[HISS] Al₂ZnGeN₄ (Pmn2₁): calculated Eg (HISS) = 5.34 eV, calculated smallest vertical gap relative to the band gap Eg, both from HISS = 0.00 eV
[HSE06] InAl2BAs4 (R3m), (11-20) surface, 7.9 Å film: calculated bandgap = 1.47 eV
[HSE06] BiZnO2Cl (P21/m): calculated bandgap = 4.59 eV
[r²SCAN+rVV10] GeSe (Cmcm): heat of formation = -0.16 eV atom⁻¹ [expt.: GeSe (Pnma): formation enthalpy = -50.3 kJ/mol (298.15 K, fluorine combustion calorimetry)]
[r²SCAN+rVV10] sodium protactinium vanadium telluride Na₃PaV₂Te₆ (C2/m): Pa local moment = 0.50 μ_B, V local moment = 2.55 μ_B
[r²SCAN+rVV10] hexagonal WC (10-10)/rhombohedral CuAlO₂ (01-12) junction: shortest distance across the interface = 2.10 angstrom, potential step due to the interface dipole = 0.704 eV
[HSE06] strontium tin sulfide Sr₂SnS₄ (P2₁/c): calculated bandgap = 2.92 eV
[DD-RSH-CAM] tetragonal perovskite TiBaO₃, O vacancy defect, site multiplicity 1, Wyckoff letter b, coordinates 0.5, 0.5, 0.04 (remark: further charges may be stable; By its imaginary polar vibration the perfect crystal would distort at 0 K, and these numbers are for the undistorted form): ε(2+/+) − Ev = 3.15 eV, Ec − ε(2+/+) = 1.19 eV
[r²SCAN] Ba-Sr-Pt compound Ba₃Sr₆Pt (R-3m): saturation magnetization = 0.029 T, spin polarisation P(EF) = -7 %
[r²SCAN+rVV10 with HSE06 band edges] C₁₀H₆N₂O₄ (P-1), C vacancy defect, 2i, frac. coords. 0.06 0.34 0.18, atomic μ fixed by the host's decomposition phases: defect formation energy at mid-gap = 0.09 eV
[optB88-vdW] AuPSe₂ (Pm): calculated bandgap = 0.00 eV
[TPSSh] InMgIBrCl (Pmmm): atomic volume = 30.5 Å3/atom
[r²SCAN+rVV10] La3FeSb (Pm-3m) (remark: metallic, and in good metals electrons carry most of the heat): Pugh's ratio B/G = 2.05, longitudinal wave velocity = 3.72 km/s, transverse acoustic velocity = 2.03 km/s, mean sound velocity vm = 2.26 km/s, θD = 222 K, amorphous limit of the lattice thermal conductivity = 0.47 W/(m·K)
[r²SCAN] calcium cobalt nitride CaCoN (P4₂/mmc): maximum local magnetic moment = 1.40 μ_B, saturation magnetization = 0.00 T, energetic preference for ferromagnetism over the lowest-lying alternative ordering = -241 meV per magnetic atom
[TASK] O3-ScNaO₂ (R-3m): median of the optical transition energies = 9.523 eV
[MACE-MPA-0 (machine-learned potential)] Ca-Zr-Zn-Ga compound CaZrZnGa (F-43m): lowest optical phonon frequency at Γ (imaginary shown as negative) = 104.7 1/cm
[r²SCAN] TaIr8 (I4/mmm): net spin moment = 0.00 Bohr magnetons per atom
[r²SCAN+rVV10] AuAsSe4 (P-1): elastic modulus c45 = -11.3 GPa, elastic modulus c46 = -8.1 GPa, elastic modulus c56 = 10.6 GPa
[MACE-MPA-0 (machine-learned potential)] Ti-Co-Cu-Ag compound Ti₆Co₄CuAg (I4/mmm): B0 = 137 GPa
[r²SCAN] nickel scandium chloride NiSc₇Cl₁₂ (R-3): saturation magnetization = 0.025 T
[r²SCAN] Fe-Co-Ni compound FeCoNi₂ (P4/mmm), +1% (001) biaxial strain: lattice parameter a = 3.516 angstrom, unit-cell edge length c = 3.548 angstrom, ρ = 8.788 g cm⁻³, mean nearest-neighbour (NN) spacing = 2.487 angstrom, shortest Fe–neighbor distance in the first coordination shell = 2.487 angstrom, maximum first-shell Fe–neighbour separation r_max = 2.498 angstrom
[SCAN+rVV10] ordered Hf₀.₅Zr₀.₅Mg₅ (C2/m): calculated bandgap = 0.00 eV
[r²SCAN] barium magnesium indium germanide BaMgIn₂Ge (Imm2): imaginary part of the interband dielectric function at 0.5 eV = 52, imaginary part of the interband dielectric function at 0.75 eV = 28, imaginary part of the interband dielectric function at 1 eV = 23, imaginary part of the interband dielectric function at 1.25 eV = 23, imaginary part of the interband dielectric function at 1.5 eV = 23, imaginary part of the interband dielectric function at 2 eV = 21
[r²SCAN] La2CuSnO6 (P21/m): G-modulus = 64 GPa, tensile modulus = 167 GPa
[r²SCAN+U] MnGe₂F₆ (P2₁/c): electron density-of-states effective mass = 2.1 mₑ, electron effective density of states (Nc) at 300 K = 7.5e+19 cm^-3, spacing of the two lowest conduction bands in the spin channel of the CBM = 0.08 eV, effective hole mass = 5.5 mₑ, valence-band density-of-states effective mass = 5.9 mₑ, Nv at 300 K = 3.6e+20 cm^-3
[r²SCAN+SOC] Mg₂B₂O₆H₂ (P2₁/c): spin-splitting energy ΔE (VB) = 0.00 meV, valence-band spin-splitting coefficient α = 0.00 eV Å, spin splitting of the conduction band = 0.00 meV, conduction-band spin-splitting constant α = 0.00 eV Å
[r²SCAN with HSE06 band edges] orthorhombic antiperovskite Ca₃AsN, O replacing As: FWHM at 300 K of the luminescence from hole capture by a centre of charge 0 = 0.46 eV
[r²SCAN] DyNi10Si2 (P4/nmm): G-modulus = 83.0 GPa, tensile modulus = 217 GPa, negative ratio of transverse to axial strain = 0.31, ρ = 8.82 g cm⁻³, bulk modulus −V(∂P/∂V) = 186 GPa, universal elastic anisotropy index = 0.11
[r²SCAN] CuAsOSe (P21): mean on-site force constant Φii of Cu = 58 N/m, mean on-site force constant Φii of As = 270 N/m, mean on-site force constant Φii of O = 210 N/m, mean on-site force constant Φii of Se = 114 N/m
[r²SCAN+rVV10] Pm-3m ZrRu(111) on P-3c1 Mg4Nb2O9(0001): shortest distance across the interface = 2.17 angstrom, potential step due to the interface dipole = 2.27 eV
[GW (G0W0 from r²SCAN)] CrW₂Se₄Te₂ (P3m1), under 4 GPa pressure: calculated minimum direct band gap = 1.040 eV
[r²SCAN] Sc-Mn-Ga compound Sc₄MnGa₃ (R-3m): Sc 3d contribution to N(EF) in states per eV per Sc atom = 0.85, Mn 3d contribution to N(EF) in states per eV per Mn atom = 0.95, Ga 4s contribution to N(EF) in states per eV per Ga atom = 0.020, Ga 4p contribution to N(EF) in states per eV per Ga atom = 0.25